Calculated properties

Sr2SmCu2GaO7 (space group Ima2) by r²SCAN => VB1–VB2 splitting in the spin channel of the VBM 0.00 eV
In2CrVO6 (space group R3) by r2SCAN+U and HSE06 => elastic stiffness constant C11 329 GPa, elastic stiffness constant C12 182 GPa, elastic stiffness constant C13 132 GPa, elastic stiffness constant C33 245 GPa, elastic stiffness constant C44 63.6 GPa, elastic stiffness constant C14 16.1 GPa
HfZrIr intermetallic (space group Pnma) by r²SCAN => interband imaginary permittivity ε″ at 0.5 eV 42, interband imaginary permittivity ε″ at 0.75 eV 30, interband imaginary permittivity ε″ at 1 eV 26, interband imaginary permittivity ε″ at 1.25 eV 26, interband imaginary permittivity ε″ at 1.5 eV 24, interband imaginary permittivity ε″ at 2 eV 19
ordered In0.4Al0.6Sb (space group I-4m2) by r²SCAN => mean atomic volume 31.6 Å³ per atom
caesium nickel bromide (CsNiBr3) (space group P63/mmc) by r2SCAN+U+rVV10 => n(Cs 5p) per atom summed over filled states 6.0, centre of gravity of the occupied Cs 5p states with respect to the top of the valence band -6.67 eV, n(Ni 3d) per atom summed over filled states 8.3, centre of gravity of the occupied Ni 3d states with respect to the top of the valence band -3.27 eV, n(Br 4p) per atom summed over filled states 5.6, centre of gravity of the occupied Br 4p states with respect to the top of the valence band -1.50 eV
CaRh3 intermetallic (space group C2/m), (001) surface by the study of adsorption in HSE06 (starting from r2SCAN's structures) => hybrid-DFT (HSE06) adsorption energy for *H -0.688 eV
LiPaSb2S6 (space group R3) by HSE06 => theoretical direct band gap 2.33 eV, theoretical band gap with SOC 2.13 eV, theoretical lowest direct bandgap including spin-orbit interaction 2.15 eV
magnesium carbodiimide (MgCN2) (space group P63/mmc), holes in the valence band by r2SCAN with spin–orbit coupling => S at carrier concentration 1e+18 cm⁻³ and T = 900 K 794 uV/K, S at carrier concentration 1e+19 cm⁻³ and T = 900 K 596 uV/K, S at carrier concentration 1e+20 cm⁻³ and T = 900 K 399 uV/K, S at carrier concentration 1e+21 cm⁻³ and T = 900 K 208 uV/K
VNb intermetallic (space group P4/nmm) by MACE-MPA-0 (machine-learned potential) => C11 231.9 GPa, C12 135.2 GPa, C13 112.9 GPa, C33 237.9 GPa, C44 -5.99 GPa
Na3SbO3 (space group I-43m), Ce on Na's site, in the growth that favours it most by r2SCAN with HSE06 band edges => formation energy at the VBM for charge state +3 -1.48 eV, formation energy at the VBM for charge state +2 -1.20 eV, formation energy at the VBM for charge state +1 0.88 eV, formation energy at the VBM for charge state 0 3.23 eV, formation energy at the VBM for charge state -1 6.25 eV, formation energy at the VBM for charge state -2 10.16 eV
GeSb2Te4(0001) deposited on ScCl3(0001) by r2SCAN+rVV10 => ideal work of separation 0.19 J/m², smallest cross-interface atomic separation 3.66 Å, interface dipole Δ -0.03 eV
Ni2FeGeO6 (space group P1) by r2SCAN+U => bulk modulus B0 213 GPa
magnesium zirconium nitride MgZrN2 (space group Pnma), (100) surface, 9.6 Å film by PBEsol => theoretical energy gap 1.89 eV
Rb2CaP2O6 (space group R-3m) by r²SCAN => average QTAIM charge of Rb 0.87 e, average QTAIM charge of Ca 1.67 e, average QTAIM charge of P 3.03 e, average QTAIM charge of O -1.58 e
lanthanum nickel palladium germanide La2NiPdGe2 (space group P-6m2) by r²SCAN => spectral width of the hyperbolic regime 0.00 eV, average imaginary part of the interband relative permittivity (800–2500 nm) 34
calcium magnesium fluoride CaMgF4 (space group C2/c) by r²SCAN => Ca rms displacement from equilibrium along a, ⟨u_a²⟩^(1/2), at 298 K 0.083 Å, b-axis RMS displacement of Ca at 298 K 0.081 Å, r.m.s. amplitude of thermal vibration of Ca along the c-axis at T = 298 K 0.085 Å, Mg rms displacement from equilibrium along a, ⟨u_a²⟩^(1/2), at 298 K 0.079 Å, b-axis RMS displacement of Mg at 298 K 0.088 Å, r.m.s. amplitude of thermal vibration of Mg along the c-axis at T = 298 K 0.075 Å
calcium manganese palladium arsenide Ca2MnPd3As4 (space group P-4m2), Zr substituting for Ca, 1 in 8 by PBEsol => density of states within about 0.4 eV of the Fermi energy 0.469 states/eV per atom, spin polarization near the Fermi level -1.49 %, highest spin moment of any atom 3.465 μ_B
V2Si4O11 (space group P-1), at 600 K by r2SCAN+U => single-grain lattice thermal conductivity κl (a axis, 100 nm grain) 2.3 W/(m·K), b-axis κph within one 100 nm crystallite 1.6 W/(m·K), lattice contribution to the thermal conductivity along c within one grain of size 100 nm 1.9 W/(m·K)
rubidium neptunium fluoride RbNpF5 (space group C2/c) by r²SCAN => net magnetization 0.00 μB per atom
indium orthoniobate (InNbO4) (space group C2/m), H at an interstitial site, in the growth that favours it most by r2SCAN with HSE06 band edges (remark: further charges may be stable) => defect formation energy with EF halfway between the VBM and CBM 0.10 eV
lutetium monosilicate (Lu2SiO5) (space group P21/c), Cu at an interstitial site by r2SCAN, against HSE06's band edges => depth of the donor charge transition level from the CBM 1.48 eV, energy of the defect's acceptor level (E_VBM = 0) 4.87 eV, energy separation between the deepest defect level and the nearest band edge 1.80 eV
ordered Hg0.5Cd0.5Te (space group P3m1) by r2SCAN+rVV10 => temperature derivative of thermal pressure in the a direction at 300 K 0.44 MPa/K, compressive thermal stress along b per unit temperature rise in a fixed cell at 300 K 0.44 MPa/K, compressive thermal stress along c per unit temperature rise in a fixed cell at 300 K 0.53 MPa/K
V3Ru2 intermetallic (space group P4/mmm) by SevenNet-0 (machine-learned potential) => C44 60.92 GPa, ν_VRH 0.382, longitudinal acoustic velocity (polycrystalline average) 5.879 km s⁻¹, shear sound speed (polycrystalline) 2.568 km s⁻¹, elastic Debye temperature θD 361.9 K
rubidium indium bromide RbInBr3 (space group Imm2) by PBEsol => mean clamped-ion dielectric constant 3.128, isotropically averaged refractive index n(λ → ∞) 1.769
strontium thorium lithium sulfide Sr2ThLi2S5 (space group C2/m) by PBEsol (remark: without LO-TO splitting) => highest Γ-point phonon frequency 408 1/cm
PKU-5 (Al4B6O15) by r2SCAN with HSE06 band edges (remark: only lower bounds) => p-type Fermi-level pinning energy relative to the valence band maximum 0.56 eV, EC − EF at the n-type dopability limit 1.84 eV
BaHTe (space group R3m) by HSE06 => theoretical energy gap 2.80 eV
Sc4Au2In5 intermetallic (space group P2/m) by r²SCAN => average QTAIM charge of Sc 1.52 e, average QTAIM charge of Au -1.55 e, average QTAIM charge of In -0.59 e
VTi2Se4Te2 (space group C2/m) by LDA => density of states within about 0.2 eV of the Fermi energy 0.641 states/eV per atom, spin polarization near the Fermi level 38.82 %, highest spin moment of any atom 0.948 μ_B
Y3Ir7Zn2 intermetallic (space group R-3m) by r²SCAN => real part of the relative permittivity at 633 nm -13, Im(ε) at 633 nm 29
I4/m Nb4N5(001) on Fd-3m C(100) by r2SCAN+rVV10 (remark: this method failed a lab check: work of separation) => ideal work of separation 2.19 J/m²
FeNi2 intermetallic (space group C2/m) by r²SCAN => modulus of elasticity in shear 83.3 GPa, Young's modulus of elasticity 220 GPa, ν 0.32, mass per unit volume 8.72 g/cm3, bulk modulus under hydrostatic loading 200 GPa, universal anisotropy factor AU 1.3; vs lab value: FeNi2 (awaruite, Pm-3m): density 8.1 g/cm³ (natural mineral, specific gravity, minor Co, S and SiO2)